{"compound": "Rh3Tl2S2", "space_group": "R-3m", "method": "PBEsol + spin-orbit coupling", "T_c (μ* = 0.10) [K]": 5.6, "T_c (μ* = 0.16) [K]": 3.2}
{"compound": "CaAuSn", "space_group": "Imm2", "method": "PBEsol + spin-orbit coupling", "T_c (μ* = 0.10) [K]": 0.00, "T_c (μ* = 0.16) [K]": 0.00}